Simulation summary

1. Cd3Al2GaSb3Te3 (Cm, no. 8): r2SCAN volume of the unit cell (24 atoms) 766.9 Å³
2. TiSnSe4 (P-3m1, no. 164): rVV10 volume of the unit cell (6 atoms) 149.5 Å³
3. Tl4H3F (I4/mmm): r2SCAN+SOC volume of the unit cell 313.1 Å³, number of formula units Z 2, volume per atom 19.57 Å³
4. Nb5Ge3C (P63/mcm, no. 193): r2SCAN+rVV10 volume of the unit cell 273.8 Å³, number of formula units Z 2, volume per atom 15.21 Å³
5. Mn5Sb3O14 (P31m, no. 157): PBE+U volume of the unit cell (22 atoms) 332.2 Å³
6. Cu2InAlSeS3 (P1, no. 1): r2SCAN volume of the unit cell 164.2 Å³, number of formula units Z 1
7. K2ScBiTe4 (P2/m, no. 10): PBEsol volume of the unit cell 270.4 Å³, number of atoms in the cell 8
8. Cs2Se3 (Cmc21, no. 36): PBEsol volume of the unit cell 719.6 Å³, number of formula units Z 4